Calculations on Ir$_5$Co$_{19}$(0001) (P$\bar{3}$m1, #164) with r2SCAN yield an adsorption energy of H by r2SCAN of -0.59 eV, an adsorption energy of S by r2SCAN of -1.89 eV and an adsorption energy of H less that of S by r2SCAN of 1.31 eV.

With r2SCAN, we obtain for ordered Hf$_{0.5}$Zr$_{0.5}$N(10$\bar{1}$4) (R$\bar{3}$m, #166) an adsorption energy of H by r2SCAN of -0.46 eV.

Calculations on the (210) surface of FeB-type MnB (Pnma) with r2SCAN yield an adsorption energy of H by r2SCAN of -0.55 eV, an adsorption energy of N by r2SCAN of -1.09 eV and an adsorption energy of H less that of N by r2SCAN of 0.538 eV.

Calculations on Ir$_4$Ru(301) (I4/m, #87) (slab: large) with r2SCAN yield an adsorption energy of H by r2SCAN of -0.849 eV.

With r2SCAN, we obtain for the (001) surface of NiAu30ZnTl16As4P28 (Pm) an adsorption energy of H by r2SCAN of -0.17 eV, an adsorption energy of CO by r2SCAN of -1.45 eV and an adsorption energy of H less that of CO by r2SCAN of 1.29 eV.

With r2SCAN, we obtain for the (010) surface of CuHg2Te3 (Imm2) an adsorption energy of H by r2SCAN of 0.03 eV, an adsorption energy of CH3 by r2SCAN of 0.60 eV and an adsorption energy of H less that of CH3 by r2SCAN of -0.56 eV.

With r2SCAN, we obtain for the (100) surface of Rh3SbTe2 (Cmcm) an adsorption energy of H by r2SCAN of -0.25 eV.